Calculated properties

sodium mercury fluoride (Na$_2$HgF$_4$) in Fd-3m, no. 227
functional: r2SCAN+rVV10
ΔH$_f$: -2.36 eV atom⁻¹